First-principles data

C₂H₃BF₄LiN in P2₁/c by r²SCAN+rVV10 → average QTAIM charge of Li 0.92 e, average QTAIM charge of B 2.52 e, average QTAIM charge of C 0.54 e, average QTAIM charge of N -1.41 e, average QTAIM charge of H 0.12 e, average QTAIM charge of F -0.87 e
Bi₃Ni in Pnma by r²SCAN+rVV10 → average QTAIM charge of Ni -0.30 e, average QTAIM charge of Bi 0.10 e
Ag2AuZn in I4/mmm by DFT (r2SCAN) → average QTAIM charge of Ag 0.05 e, average QTAIM charge of Au -0.61 e, average QTAIM charge of Zn 0.51 e
C₅Sc₄ in Pbam by DFT (r2SCAN) → average QTAIM charge of Sc 1.70 e, average QTAIM charge of C -1.36 e
AgAuBi₂Rb₄ in C2/m by r²SCAN+rVV10 → average QTAIM charge of Rb 0.72 e, average QTAIM charge of Ag -0.32 e, average QTAIM charge of Au -0.73 e, average QTAIM charge of Bi -0.92 e
Eu₄PdPt₃ in Pmm2 by DFT (r2SCAN) → average QTAIM charge of Eu 1.33 e, average QTAIM charge of Pd -1.12 e, average QTAIM charge of Pt -1.39 e
Cu2ScSe3 in C2/m by DFT (r2SCAN) → average QTAIM charge of Cu 0.40 e, average QTAIM charge of Sc 1.74 e, average QTAIM charge of Se -0.84 e
Cs2KIrCl6 in Fm-3m by r²SCAN+rVV10 → average QTAIM charge of Cs 0.88 e, average QTAIM charge of K 0.84 e, average QTAIM charge of Ir 1.08 e, average QTAIM charge of Cl -0.61 e